Crystal, Symmetry, Method, Result
HgS2O7, P2_1/c, DFT (r2SCAN), unit-cell volume 563.6 Å³; number of atoms in the cell 40
Sr2RuGa6, P-3m1, DFT (r2SCAN), volume of the unit cell (Z = 1) 183.2 Å³
Ca-Mg-Pt-Al compound Ca2MgPt3Al4, P-4m2, DFT (r2SCAN), cell volume (Z = 1) 192.9 Å³
barium magnesium selenide (BaMgSe2), R3m, PET-MAD-S 1.6 (machine-learned potential), "volume of the unit cell (hexagonal axes, 12 atoms) 330.3 Å³; volume per atom 27.52 Å³"
MgH2P2O5, P-4, DFT-PBE, cell volume V 426.8 Å³; number of formula units Z 2
Ru-Pt compound Ru9Pt, P-6m2, GFN1-xTB (tight binding), cell volume (Z = 1) 145.7 Å³
MoFeB8, C2/m, DFT-PBE, conventional cell volume (Z = 2) 159.3 Å³; volume per atom 7.964 Å³
Ti-Ru-Rh-Al compound TiRu3RhAl3, P4mm, DFT-PBEsol, volume of the unit cell 107.7 Å³; number of formula units Z 1
IrCoLaAsP, C222, HISS, unit-cell volume 348.4 Å³; number of atoms in the cell 20; volume per atom 17.42 Å³
Ti3SnO8, R-3, MACE-MPA-0 (machine-learned potential), unit cell volume (hexagonal axes) 368.9 Å³; number of formula units Z 3
RuAsTe, P2_1/c, PET-MAD-S 1.6 (machine-learned potential), volume of the conventional unit cell (12 atoms) 238.8 Å³; volume per atom 19.90 Å³
Ge2Ga2Se5, P-3m1, rev-vdW-DF2, cell volume (Z = 1) 199.8 Å³; volume per atom 22.20 Å³